DFT results

[HSE06] rhombohedral CGe3NbSi3 (No. 160): cell volume (hexagonal axes) = 451.4 Å³, number of formula units Z = 3, volume per atom = 18.81 Å³